Cu$_{2}$Ge(PO$_{4}$)$_{2}$(OH)$_{2}$·4H$_{2}$O (space group P2$_{1}$/c) / r²SCAN / hole mass (along b): 9.7 m_e
CaTbCuSe$_{2}$S (space group Cmcm) / r²SCAN / hole mass (along c): 0.78 m_e / hole mass (along a): 0.93 m_e / hole mass (along b): 1.4 m_e
RbVO(SO$_{4}$)$_{2}$ (space group P2$_{1}$2$_{1}$2$_{1}$) / r²SCAN / hole mass (along a): 9.8 m_e / hole mass (along c): 26 m_e / hole mass (along b): 41 m_e
C$_{13}$H$_{10}$O$_{4}$ (space group P$\bar{1}$) / r2SCAN+rVV10 / hole mass (at 5° from [01−1]): 1.1 m_e / hole mass (along [011]): 3.4 m_e
BiCrTiO$_{6}$ (bismuth chromium titanium oxide) (space group P4$_{2}$nm) / r2SCAN+U / hole mass (in the ab plane): 2.7 m_e
ordered Sr$_{0.8}$Ca$_{0.2}$F$_{2}$ (space group I4/m) / r²SCAN / hole mass (in the ab plane): 4.3 m_e / hole mass (along c): 2.9 m_e
TlNiP$_{3}$O$_{9}$ (space group R3) / r2SCAN+U / hole mass (in the ab plane): 6.6 m_e / hole mass (along c): 6.8 m_e
NaBi2RhO6 (space group R3) / r²SCAN / hole mass (in the ab plane): 1.2 m_e / hole mass (along c): 3.5 m_e
C$_{9}$H$_{14}$Br$_{4}$ (space group P$\bar{1}$) / r2SCAN+rVV10 / hole mass (at 11° from [111]): 6.5 m_e / hole mass (at 23° from [1−1−1]): 10 m_e / hole mass (at 13° from [01−1]): 16 m_e
Cd$_{5}$(AsO$_{4}$)$_{3}$Cl (space group P6$_{3}$/m) / r²SCAN / hole mass (along c): 0.48 m_e
CsNpTe$_{2}$Cl (space group P2$_{1}$/m) / r2SCAN+rVV10 / hole mass (along c): 1.3 m_e / hole mass (along b): 5.3 m_e
Sr2ScGaO5 (space group Cmc21) / r²SCAN / hole mass (along c): 1.5 m_e / hole mass (along a): 4.2 m_e / hole mass (along b): 7.5 m_e